Sr2VMoO6 (space group I4/mmm); r2SCAN+U; total magnetic moment 0.00 μB per formula unit
orthorhombic Sc3As2Se (space group Immm, #71); r²SCAN; total magnetic moment 0.00 μB per formula unit
monoclinic VNbO4 (space group C2, #5); r2SCAN+U; magnetic moment 2.00 μB per formula unit
hexagonal Ta2CsSe4 (space group P-6m2, #187); GGA-PBE; net magnetic moment 0.00 μB per formula unit
trigonal OsLa2I2 (space group P-3m1, #164); GGA-PBE; net magnetic moment 0.00 μB per formula unit
phenakite-type ZnLiPO4; r²SCAN; total spin moment per formula unit 0.00 μB
orthorhombic HfCuTlS3 (space group Cmcm, #63); HSE; total magnetization per formula unit 0.00 Bohr magnetons
hexagonal MgYbGe (space group P-62m, #189); r²SCAN; total magnetic moment 0.00 μB/formula unit